Simulation summary

[the study of a defect (r²SCAN+rVV10, along one configuration coordinate)] Zn3TeSe2 in Cc, #9, Ag replacing Zn: width of the defect's emission band at half its height, at 300 K = 0.22 eV, defect's Huang-Rhys factor = 7.9
[the study of a defect (r²SCAN, along one configuration coordinate)] Al2PBr3 in I-42d, #122, Si replacing P: width of the defect's emission band at half its height, at 300 K = 0.45 eV, defect's Huang-Rhys factor = 17.5
[the study of a defect (r²SCAN, along one configuration coordinate)] 6H-silicon carbide in P63mc, #186, Y replacing Si: width of the defect's emission band at half its height, at 300 K = 0.45 eV, defect's Huang-Rhys factor = 5.4